DFT results

Q: What does r²SCAN+D3(BJ) give for trigonal Hf₃SSeTe₄ (space group P3m1)?
A: The unit-cell volume is 254.8 Å³ and the number of formula units Z is 1.

Q: What does PBEsol give for NiPt3As8 (space group R-3)?
A: The cell volume (hexagonal axes, 36 atoms) is 622.1 Å³.

Task: estimate the r²SCAN+U result for FeRuO$_{4}$ (space group #109).
Answer: volume of the unit cell (Z = 4) 252.5 Å³

Task: estimate the revPBE result for InAuSb2 (space group P3m1).
Answer: unit cell volume 138.0 Å³, number of formula units Z 1 and volume per atom 34.50 Å³

Task: estimate the MACE-MPA-0 (machine-learned potential) result for In2AlNSb2 (space group I-4m2).
Answer: unit cell volume 313.7 Å³ and number of atoms in the cell 12

Q: What does MACE-MPA-0 (machine-learned potential) give for In$_{2}$CuIrSn$_{2}$ (space group #166)?
A: The conventional cell volume (hexagonal axes) is 400.7 Å³ and the number of atoms in the cell is 18.

Task: estimate the MACE-MPA-0+D3(BJ) (machine-learned potential) result for CaZn3O4 (space group Pmm2).
Answer: volume of the conventional unit cell (8 atoms) 106.2 Å³

Q: What does MACE-MPA-0+D3(BJ) (machine-learned potential) give for LaGa$_{3}$Al$_{4}$O$_{12}$ (space group #8)?
A: The cell volume V (40 atoms) is 464.7 Å³.

Task: estimate the PBE+D3(BJ) result for NbTi$_{2}$MoS$_{8}$ (space group #187).
Answer: unit cell volume (Z = 1) 216.7 Å³

Task: estimate the r2SCAN result for Sc4Sb3S (space group Cmmm).
Answer: cell volume 376.5 Å³, number of formula units Z 2 and volume per atom 23.53 Å³

Q: What does r2SCAN give for VCo2Ni (space group R-3m) (remark: doubtful)?
A: The volume of the unit cell (hexagonal axes) is 391.2 Å³ and the number of atoms in the cell is 36.

Task: estimate the r2SCAN result for V$_{2}$RuSi (space group #91).
Answer: unit cell volume (Z = 4) 203.8 Å³

Task: estimate the HSEsol result for Sc$_{16}$Ge$_{7}$BSe$_{32}$ (space group #215).
Answer: cell volume V 1359 Å³ and number of formula units Z 1

Q: What does r²SCAN+D3(BJ) give for CaCl$_{2}$ (space group #166)?
A: The unit cell volume (hexagonal axes, Z = 3) is 244.9 Å³.

Q: What does rVV10 give for CaSb$_{2}$F$_{12}$ (space group #2)?
A: The cell volume is 222.9 Å³, the number of atoms in the cell is 15 and the volume per atom is 14.86 Å³.

Q: What does r²SCAN+D3(BJ) give for Na$_{2}$H$_{6}$PtO$_{6}$ (space group #147)?
A: The unit cell volume (15 atoms) is 130.5 Å³.

Task: estimate the PBE result for ordered Ge$_{0.25}$Si$_{0.75}$ (space group #12).
Answer: unit cell volume 338.6 Å³, number of atoms in the cell 16 and volume per atom 21.16 Å³

Task: estimate the MACE-MPA-0 (machine-learned potential) result for Na2Ga2Si3GeO12 (space group P1).
Answer: conventional cell volume (20 atoms) 223.5 Å³ and volume per atom 11.18 Å³

Q: What does PET-MAD-S 1.6 (machine-learned potential) give for CsInSe$_{2}$ (space group #15)?
A: The unit-cell volume (16 atoms) is 606.5 Å³.

Task: estimate the r2SCAN result for Ir$_{2}$SiO$_{6}$ (space group #193).
Answer: cell volume V (18 atoms) 234.9 Å³ and volume per atom 13.05 Å³

Q: What does MACE-MPA-0 (machine-learned potential) give for CoPt (space group #221)?
A: The unit-cell volume (2 atoms) is 27.42 Å³.

Q: What does r²SCAN+rVV10 give for Ag$_{3}$SbS$_{3}$ (space group #146)?
A: The cell volume V (hexagonal axes) is 496.2 Å³ and the number of atoms in the cell is 21.

Q: What does r2SCAN give for CaAlB$_{4}$ (space group #65)?
A: The volume of the unit cell (24 atoms) is 244.1 Å³.

Task: estimate the r2SCAN result for RbMgSb (space group #129).
Answer: unit cell volume 204.9 Å³ and number of atoms in the cell 6